Formula; Method; Remark; Result
amorphous Si73Ca27 oxynitride with 17% N; r2SCAN with HSE06's shift; a learned potential made the glass; "computed Tauc gap 5.78 eV; refractive index at 633 nm 1.643"
amorphous Zn16Te84 oxide; r2SCAN with HSE06's shift; a learned potential made the glass; "computed Tauc gap 3.739 eV; refractive index at 633 nm 2.152"
a-Hf–Si–O–N (29.7 at.% Hf, 7 at.% Si, 43 at.% O and 20.3 at.% N); r2SCAN with HSE06's shift; a learned potential made the glass; "computed Tauc gap 3.854 eV; refractive index at 633 nm 2.220"
a-GeSe (atomic ratio Ge:Se = 17:83); r2SCAN with HSE06's shift; "a learned potential made the glass; this method failed a lab check: Tauc gap, between like materials"; computed Tauc gap 1.736 eV
a-Al₂₂.₆Zr₁₁.₁Si₃.₃O₆₂.₉; r2SCAN with HSE06's shift; a learned potential made the glass; "computed Tauc gap 5.552 eV; refractive index at 633 nm 1.834"
a-Al–Si–Ba–O–N (17.1 at.% Al, 13.4 at.% Si, 11.3 at.% Ba, 47.1 at.% O and 11.1 at.% N); r2SCAN with HSE06's shift; a learned potential made the glass; "computed Tauc gap 4.702 eV; refractive index at 633 nm 1.728"
a-Ti₉.₆Nb₈.₆Zr₇.₇Si₆.₁O₆₈.₁; r2SCAN with HSE06's shift; a learned potential made the glass; "computed Tauc gap 4.301 eV; refractive index at 633 nm 2.145"
a-Ta₁₇.₇Bi₁₁.₃Ti₃.₂O₆₇.₇; r2SCAN with HSE06's shift; a learned potential made the glass; "computed Tauc gap 4.144 eV; refractive index at 633 nm 2.226"